| Crystal | Space group | Theory | Unit cell volume [Å³] | Number of atoms in the cell | Volume per atom [Å³] |
|---|---|---|---|---|---|
| CaRu2As2 | #139 | DFT-r2SCAN | 181.4 | 10 | 18.14 |